Calculated properties

## Ni2AgAl3 (P4/mmm)
MACE-MPA-0 (machine-learned potential) results
volume of the unit cell (Z = 1): 80.71 Å³
volume per atom: 13.45 Å³

## As1 Cu3 S1 Se3 (R3m)
hybrid DFT (HSE06) results
volume of the unit cell (hexagonal axes, 24 atoms): 498.2 Å³
volume per atom: 20.76 Å³

## Au1 Br2 Cu1 I4 Rb2 (Fmmm)
DFT (PBEsol) results
volume of the unit cell: 1393 Å³
number of atoms in the cell: 40
volume per atom: 34.81 Å³

## TiPdAgAl (F-43m)
DFT (r2SCAN) results
volume of the unit cell: 250.1 Å³
number of atoms in the cell: 16

## F2 K1 Na5 Te2 (P4/mmm)
DFT (r2SCAN) results
volume of the unit cell: 220.0 Å³
number of atoms in the cell: 10
volume per atom: 22.00 Å³

## Cd1 Hg1 Se1 Te1 (P3m1)
DFT (PBEsol) results
volume of the unit cell: 252.3 Å³
number of atoms in the cell: 8

## Cu2 Mo1 Ti1 (Pmn2₁)
PET-OMat-S (machine-learned potential) results
volume of the unit cell: 111.9 Å³
number of atoms in the cell: 8
volume per atom: 13.99 Å³

## Cd3 Hg1 Se5 Zn1 (Cc)
DFT (PBEsol) results
volume of the unit cell (40 atoms): 1079 Å³

## Mo1 Ta1 W6 (R3̄m)
PET-OMat-S (machine-learned potential) results
volume of the unit cell (hexagonal axes): 391.9 Å³
number of atoms in the cell: 24

## B1 Br1 Mg2 N2 (C2/c)
PBEsol+SOC results
volume of the unit cell: 368.1 Å³
number of atoms in the cell: 24

## ZnHgTe2 (P3m1)
r2SCAN+SOC results
volume of the unit cell: 254.5 Å³
number of formula units Z: 2
volume per atom: 31.81 Å³

## K3 Na1 S2 (Ibam)
r2SCAN+rVV10 results
volume of the unit cell: 692.9 Å³
number of formula units Z: 4
volume per atom: 28.87 Å³

## As1 K3 Se4 (Pnma)
r2SCAN+rVV10 results
volume of the unit cell: 994.9 Å³
number of formula units Z: 4
volume per atom: 31.09 Å³

## Au5 Ca1 (F4̄3m)
DFT (r2SCAN) results
volume of the unit cell: 473.5 Å³
number of atoms in the cell: 24
volume per atom: 19.73 Å³

## Bi12 O20 Ti1 (I23)
r2SCAN0 results
volume of the unit cell (66 atoms): 1050 Å³
volume per atom: 15.91 Å³

## Ge1 Si2 (P3̄m1)
DFT (PBEsol) results
volume of the unit cell: 250.3 Å³
number of formula units Z: 4

## Au2 Li2 Rb1 (I4/mmm)
DFT (r2SCAN) results
volume of the unit cell: 238.5 Å³
number of atoms in the cell: 10

## Hf1 Te2 (P3̄m1)
rev-vdW-DF2 results
volume of the unit cell (3 atoms): 93.26 Å³

## Al3 Ni2 Ti1 (P4/mmm)
DFT (r2SCAN) results
volume of the unit cell (Z = 1): 78.85 Å³
volume per atom: 13.14 Å³

## Ga2 Pt3 Sr1 (P6/mmm)
hybrid DFT (HSE06) results
volume of the unit cell: 110.4 Å³
number of atoms in the cell: 6

## Al1 In1 Zr2 (P4/mmm)
DFT (PBEsol) results
volume of the unit cell: 80.15 Å³
number of formula units Z: 1

## HfZrSi (P4/nmm)
r2SCAN+rVV10 results
volume of the unit cell: 114.0 Å³
number of formula units Z: 2

## Ni5Sn (Cmmm)
rev-vdW-DF2 results
volume of the unit cell (Z = 2): 144.2 Å³

## Cs2 Ni2 O9 Te3 (R3m)
r2SCAN+U results
volume of the unit cell (hexagonal axes): 837.6 Å³
number of atoms in the cell: 48